crystal & space group & system & functional & result \\
\hline
MgMnSi & P4/nmm & -1.2% uniaxial strain along [001] & PBEsol & mean transverse normal strain 0.293 % \\
Cr1 Ni1 O5 P1 & C2/c & at 600 kelvin & r²SCAN+U & lattice thermal conductivity along the a axis 7.1 W/(m K); lattice thermal conductivity along the b axis 6.9 W/(m K); c-axis lattice thermal conductivity 5.3 W/(m K) \\
ThRh$_3$ (100) [Pm$\bar{3}$m] covered by Ta (110) [Im$\bar{3}$m], coincidence cell 2 & - & - & r²SCAN+rVV10 & ideal work of separation 5.96 J/m2; shortest nearest-neighbour distance across the interface 2.45 Å; junction contact potential 0.249 eV \\
Mo2 S2 Se4 Si1 & P$\bar{3}$m1 & - & HSE06 & calculated direct band gap 1.66 eV \\